At the DFT-PBEsol level, cubic Mn2Se4Zn (Fd-3m) shows a current weighted mean free path at 300 K of 2.6 nm and a currents spin polarisation towards the majority of 19 %.